Calculated properties

| Formula | Symmetry | Case | Method | Result |
|---|---|---|---|---|
| rock-salt SrS | Fm-3m | (210) surface, ending in SrS over SrS | r2SCAN+rVV10 | surface energy γ 0.85 J m⁻² |
| triclinic V$_3$TeI$_4$Br$_3$ | No. 1 | - | r2SCAN+U+rVV10 | magnetic moment on the tellurium atom -0.17 μB |